When K<sub>2</sub>BaFeO<sub>4</sub> (potassium barium iron oxide) (I-4) is calculated with r2SCAN+U, the electric field gradient V<sub>zz</sub> at Ba is 6.56 ×10²¹ V/m², the Ba-site field-gradient asymmetry parameter is 0.00, the magnitude of e²qQ/h at the Ba site is 37.4 MHz, the frequency of the uppermost Ba NQR line is 18.7 MHz, the electric field gradient V<sub>zz</sub> at Fe is 8.46 ×10²¹ V/m² and the Fe-site field-gradient asymmetry parameter is 0.00.